Calculated properties

Within r²SCAN, YNi4In6 in I-42m is found to have a reflectance at a wavelength of 450 nm of 56 %, a reflectance at a wavelength of 550 nm of 60 %, a reflectance at a wavelength of 633 nm of 56 % and a reflectance at a wavelength of 650 nm of 56 %. Within r²SCAN, CuPt4Se8 in F-43m is found to have an elastic constant C11 of 94.7 GPa, an elastic constant C12 of 52.6 GPa and an elastic constant C44 of 35.2 GPa. LiInUCl6 in P-31c was studied in r2SCAN+U, where its Vzz at the Li nucleus equals -0.014 ×10²¹ V/m², its EFG asymmetry parameter η at the Li site equals 0.00, its Li quadrupolar coupling constant CQ (absolute value) equals 0.013 MHz, its position of the highest-frequency peak in the lithium NQR spectrum equals 0.007 MHz, its Vzz at the In nucleus equals -1.30 ×10²¹ V/m² and its EFG asymmetry parameter η at the In site equals 0.00. LiFeO2 in Pna21 (at 600 K) was studied in r2SCAN+U, where its grain-interior phonon thermal conductivity parallel to a at 100 nm grain size equals 5.5 W/mK, its lattice thermal conductivity κL of an individual 100 nm crystallite along the b axis equals 5.3 W/mK and its intragrain lattice thermal conductivity along c for a grain size of 100 nm equals 6.3 W/mK. ε-Ti2N in P42/mnm was studied in PBEsol+DMFT at 600 K, where its magnetic-ion share of the DMFT DOS at the gap edge where that share is smaller (0 if gapless or if a wide band sets the gap) equals 0.00 %. Within r²SCAN, WPt2 in Cmcm is found to have an interband ε2 at 0.5 eV of 46, an interband ε2 at 0.75 eV of 33, an interband ε2 at 1 eV of 27, an interband ε2 at 1.25 eV of 26, an interband ε2 at 1.5 eV of 30 and an interband ε2 at 2 eV of 28. Within r²SCAN, BaSi4O9 in P321 is found to have an orientation-averaged linear CTE (100 K) of 2.3 ppm/K, an orientation-averaged linear CTE (200 K) of 3.6 ppm/K, an orientation-averaged linear CTE (300 K) of 4.7 ppm/K, an orientation-averaged linear CTE (400 K) of 5.4 ppm/K, an orientation-averaged linear CTE (500 K) of 5.8 ppm/K and an orientation-averaged linear CTE (700 K) of 6.3 ppm/K. Ca2Pd3As3 in Immm was studied in r²SCAN, where its unscreened free-electron (Drude) plasma energy equals 3.16 eV, its lowest bare plasma energy over all polarisations equals 2.15 eV, its lowest plasmon frequency equals 14.62 eV, its plasmonic figure of merit −ε′/ε″ at 633 nm equals 0.02, its total solar absorptance of an opaque surface equals 51 % and its luminous transmittance T_lum for a 10 nm thin film equals 38 %. Y4Ru3Rh in Pmmm was studied in r²SCAN, where its atomic volume equals 19.6 Å^3/atom. Within HSE, RaCoTeO6 in C2 is found to have a calculated energy gap of 3.15 eV. Within r²SCAN, Mg5In2Sn in Immm (remark: metallic, and in good metals electrons carry most of the heat) is found to have a ratio of bulk to shear moduli (K/G) of 2.02, a longitudinal elastic wave velocity (vl) of 4.27 km/s, a shear sound velocity of 2.33 km/s, a mean acoustic wave velocity of 2.60 km/s, a Debye characteristic temperature of 274 K and a κ_min of 0.62 W/mK. Within r2SCAN+rVV10, foordite (SnNb2O6) is found to have a volumetric mass density of 5.75 g/cc, a decomposition energy ΔEd (compound minus competing phases) of -32 meV per atom and a cohesive energy per atom of 6.43 eV/atom.